TlNpH2Br8 [P-1], 237Np Mössbauer spectrum | r²SCAN+rVV10 | Np Mössbauer shift δ (w.r.t. NpAl₂) -19 mm/s